Calculated properties

With r2SCAN meta-GGA, we obtain for BAsO3 in R3 a calculated band gap of 4.83 eV.
With HSE06 hybrid DFT, we obtain for trigonal PbAs2O6 in No. 162 a calculated band gap of 4.03 eV.
Calculations on rhombohedral tungsten trifluoride in No. 167 with HSE06 hybrid DFT yield a calculated band gap of 3.53 eV.
With r2SCAN+rVV10, we obtain for orthorhombic ZnCd2S3 in No. 36 a calculated band gap of 1.89 eV.
With r2SCAN+rVV10, we obtain for monoclinic Hg3Sb2S6 in No. 12 a calculated band gap of 1.10 eV.
With r2SCAN meta-GGA, we obtain for hexagonal BeReB2 in No. 187 a calculated band gap of 0.00 eV.
Calculations on orthorhombic TlZnMoO5H in No. 19 with r2SCAN meta-GGA yield a calculated band gap of 3.46 eV.
With HSE06 hybrid DFT, we obtain for sanguite (potassium trichlorocuprate(II)) a calculated band gap of 2.96 eV.
Calculations on Zr2Cu2Ga in P4/mbm with r2SCAN meta-GGA yield a calculated band gap of 0.00 eV.
Calculations on CsSnBr3 in Cmc21 with HSE06 hybrid DFT yield a calculated band gap of 4.02 eV.
Calculations on tetragonal TiZrGe in No. 129 with r2SCAN meta-GGA yield a calculated band gap of 0.00 eV.
With HSE06 hybrid DFT, we obtain for orthorhombic LiB2CN in No. 51 a calculated band gap of 2.79 eV.